| Compound | Space group | Functional | Result |
|---|---|---|---|
| ordered CaSe0.8S0.2 | Immm | the RPA on formation and cohesion (on r2SCAN's orbitals) | cohesive energy by the RPA 4.32 eV per atom; formation energy by the RPA -2.32 eV per atom |
| WTiN2 | P4/mmm | the RPA on formation and cohesion (on r2SCAN's orbitals) | cohesive energy by the RPA 6.44 eV per atom |